a-Te-Sb (35 at.% Sb, balance Te) was studied in r²SCAN+rVV10 (remark: a learned potential made the glass), where its harmonic heat capacity at 500 K equals 0.197 J/(g K) and its harmonic heat capacity at 600 K equals 0.198 J/(g K).

Sc substituting for Sn (site 2 of 2) in SnS2 (space group R-3m) (1 in 12) was studied in MACE-MPA-0+D3(BJ) (machine-learned potential), where its energy of substitution equals -2.61 eV.

the AlSb0.1875As0.8125/Al0.4375In0.5625As heterojunction, pseudomorphic on AlSb0.1875As0.8125(001) was studied in HSE06 + spin-orbit coupling, where its valence-band offset (AlSb0.1875As0.8125 minus Al0.4375In0.5625As) equals -0.118 eV, its calculated band gap of AlSb0.1875As0.8125 equals 1.649 eV and its calculated band gap of Al0.4375In0.5625As equals 1.337 eV.

Al2Ba3Zn2 (space group Pbcm, no. 57) was studied in r2SCAN, where its net magnetic moment μ equals 0.04 μB per atom.

Within r2SCAN, CuGa4IrSr2 (space group Amm2, no. 38) is found to have a Sr 4d PDOS at E_F (states/eV/Sr atom) of 0.42, an Ir 5d PDOS at E_F (states/eV/Ir atom) of 0.57, a Cu 3d PDOS at E_F (states/eV/Cu atom) of 0.087, a Ga 4s PDOS at E_F (states/eV/Ga atom) of 0.047 and a Ga 4p PDOS at E_F (states/eV/Ga atom) of 0.43.

Within BLYP, CaF6Pb (space group Fm-3m, no. 225) (at 8 GPa) (remark: without LO-TO splitting) is found to have a highest phonon wavenumber at q = 0 (without LO–TO splitting) of 630 cm⁻¹.

Within r²SCAN+U, CuO7P2Pd (space group C2, no. 5) is found to have an E_hull of 36 meV/atom and a ρ_calc of 4.34 g/cc.

AuCaSi (space group Imm2, no. 44) was studied in r2SCAN, where its smallest silicon–silicon separation d_min equals 2.54 Å, its shortest Au–Si bond length equals 2.58 Å, its shortest Ca–Au bond length equals 3.01 Å and its shortest Ca–Si bond length equals 3.01 Å.

The (041) surface of BRh2Zn (space group Cmcm, no. 63) was studied in r2SCAN, where its surface formation energy equals 1.94 J m⁻².

The (111) surface of Cu2KS3 (space group Cmcm, no. 63) was studied in r2SCAN, where its surface formation energy equals 0.33 J m⁻².

Mn2RhTi (space group I4/mmm, no. 139) was studied in r2SCAN, where its ρ_calc equals 7.54 g/cc, its signed distance to the hull of all other phases (positive above) equals 94 meV/atom, its cohesive energy equals 4.51 eV per atom and its density of states at the Fermi energy equals 0.75 per eV per atom.

Within r2SCAN, MnCo2Ni8 (space group C2/m) is found to have a Mn 3d PDOS at E_F (states/eV/Mn atom) of 0.26, a Co 3d PDOS at E_F (states/eV/Co atom) of 0.89 and a Ni 3d PDOS at E_F (states/eV/Ni atom) of 0.70.

Bi2K4O (space group I4/mmm, no. 139) was studied in r2SCAN, where its smallest eigenvalue of the plasma frequency tensor equals 0.64 eV, its plasma frequency anisotropy ω_p,mid/ω_p,max along the principal axes equals 1, its solar absorptance of a flat surface equals 41 %, its T_vis (daylight, 10 nm thick film) equals 79 %, its negative of the ratio of the real to the imaginary part of the permittivity at 633 nm equals 1.65 and its reflectivity R(λ = 633 nm) equals 60 %.

Within r²SCAN+SOC, the (11-20) surface of Ga2Pt2Rh (space group P-3m1, no. 164) (8.2 Å film) is found to have a work function φ of 4.89 eV.

Cu2Ga2Se3Te (space group C2, no. 5) was studied in GW (G0W0 from r²SCAN), where its Z(VBM) equals 0.70 and its renormalisation factor Z at the conduction-band minimum equals 0.76.

Within r²SCAN+rVV10, a-HfLaON (22.6 at.% Hf, 15 at.% La, 51.8 at.% O and 10.6 at.% N) (remark: a learned potential made the glass) is found to have a high-frequency dielectric constant of 4.83 and an ε_static of 25.0.

C12H28Cl2CuN4O2 (space group P-1, no. 2) was studied in r²SCAN+rVV10, where its average Bader volume per N atom equals 10.6 Å³, its average Bader volume per H atom equals 5.8 Å³, its average Bader volume per Cu atom equals 11.0 Å³, its average Bader volume per C atom equals 7.3 Å³, its average Bader volume per O atom equals 14.2 Å³ and its average Bader volume per Cl atom equals 31.8 Å³.

Li4NiO6Ta (space group C2, no. 5) was studied in HSE06, where its maximum absolute local magnetic moment on Ni (atomic-sphere integration) equals 0.88 μB.

Within r²SCAN+rVV10, P-1 CaGe2O5(010) on R-3c Al2O3(01-12), fit 2 is found to have a work of separation of 1.31 J m⁻², a smallest cross-interface atomic separation of 1.80 Å and an interfacial dipole shift of -0.184 eV.

Within r²SCAN+rVV10, β-Hg2MoO4 is found to have a calculated smallest valence-to-conduction band separation at the same k-point of 2.12 eV and a calculated SOC-corrected band gap of 2.11 eV.

N on O's site next to a vacancy of O in cubic Sc2O3 (space group Ia-3) was studied in HSE06 (remark: N_O–v_O(+6) may not be converged), where its pair binding energy for N_{O}•••• + V_{O}•• → (N_{O}–V_{O})•••••• (energy cost of separating the pair) equals -1.53 eV.

Within r2SCAN, NbO6V2 (space group P21, no. 4) is found to have a V/N of 10.6 A^3/atom.

AuIn2Na3 (space group Fd-3m, no. 227) was studied in r2SCAN, where its total e–ph coupling constant equals 0.50, its partial λ of the lowest three phonon branches relative to λ_tot equals 12 %, its superconducting T_c equals 0.61 K, its anisotropic superconducting transition temperature equals 0.66 K, its superconducting transition temperature from the McMillan formula equals 0.72 K and its critical temperature T_c estimated with the Allen–Dynes equation equals 0.73 K.

AlBa2Ni (space group R3m, no. 160) was studied in HSE06, where its mean density of states in a window of roughly ±0.2 eV centred on E_F equals 0.941 states/eV per atom and its Fermi-surface average of v_F equals 3.202 10⁵ m/s.